Calculated properties

Task: estimate the r²SCAN result for the (1 1 4) face of GeNi4P in #62.
Answer: meta-GGA (r2SCAN) adsorption energy for *H -0.76 eV, meta-GGA (r2SCAN) adsorption energy for *N 0.41 eV and r2SCAN adsorption energy of H relative to that of N -1.174 eV

Q: What does r²SCAN give for the (10-10) face of NiPt2Sb2Sn in #194?
A: The meta-GGA (r2SCAN) adsorption energy for *H is -0.29 eV.